Compound  Space group  System  Functional  Remark  Result
Cd2SnGeP4  I-4  -  r2SCAN + SOC  The undoped crystal's own electrons and holes change the coefficient by 10 μV/K or more up to 10¹⁸ per cm³ at 900 K, and the second set's often at heavier doping and lower temperature too. Those values hang on the gap, and on giving electrons and holes the same relaxation time. r2SCAN usually makes a gap too narrow. HSE06 gives these bands a gap of 1.44 eV  undoped electrical conductivity over relaxation time along the a axis at 600 K 0.00017 ×10¹⁸ per Ω m s; undoped electrical conductivity over relaxation time along the a axis at 900 K 0.0093 ×10¹⁸ per Ω m s; c-axis electrical conductivity per relaxation time σ/τ of the undoped material at 600 K 0.00019 ×10¹⁸ per Ω m s; c-axis electrical conductivity per relaxation time σ/τ of the undoped material at 900 K 0.0099 ×10¹⁸ per Ω m s
SrAl2As2  R-3m  at 300 K  r2SCAN+rVV10  -  a-axis lattice thermal conductivity 13 W/m·K; lattice thermal conductivity along the b axis 13 W/m·K; κL along c 11 W/m·K
intermetallic Y6MnGa2  P-62m  -  r2SCAN  -  saturation magnetic polarisation Js 0.018 T; spin polarization ratio at the Fermi level -54 %
rubidium silver calcium bromide (Rb2Ag2CaBr6)  C2/m  -  r2SCAN+rVV10  -  Vzz at the Rb nucleus -1.09 ×10²¹ V/m²; EFG asymmetry (Rb) 0.24; magnitude of the Rb quadrupole coupling constant 3.51 MHz; highest ν_NQR(Rb) 1.77 MHz; Vzz at the Ag nucleus 12.4 ×10²¹ V/m²; EFG asymmetry (Ag) 0.51
a-B–N (70 at.% B and 30 at.% N, density 2.633 g/cm³)  -  -  r2SCAN+rVV10  a learned potential made the glass; this method failed its lab check; its conductivities tend to be low  diffuson thermal conductivity (Allen-Feldman) at 300 K 1.77 W/m·K; coefficient of thermal diffusivity at 300 K 0.708 mm²/s
P42/mnm MgF2(100) on I4/mmm XeF2(110)  -  -  r2SCAN+rVV10 with HSE06 band edges  -  VBO (MgF2 relative to XeF2) -2.02 eV; CBO (MgF2 relative to XeF2) 3.73 eV
C20H28O4  P-1  -  r2SCAN+D3(BJ)  -  conduction-band effective mass 1.11 mₑ
lanthanum iron aluminum carbide (La2Fe2Al2C)  C2/m  -  r2SCAN  -  average distance from Al to its 3 nearest neighbors 2.396 Å
calcium platinum oxide (Ca2Pt3O8)  R-3m  -  r2SCAN  -  mean atoms-in-molecules (AIM) charge on Ca 1.62 e; mean atoms-in-molecules (AIM) charge on Pt 1.58 e; mean atoms-in-molecules (AIM) charge on O -1.00 e
(001) perovskite gadolinium scandium oxide surface  -  terminated by 2 O, with O beneath  r2SCAN  -  atom-projected moment m of the Gd atoms closest to the surface 6.82 μ_B
copper chromium thiophosphate (CuCrP2S6)  P21/c  (001)-oriented surface, terminated by 6 S, with Cu beneath  r2SCAN+rVV10  -  cleavage energy 19.7 meV/Å^2; half the trace of the surface stress tensor (tensile positive) 0.1 N/m
cupric sulfate (CuSO4)  C2/c  -  r2SCAN  -  B0 29 GPa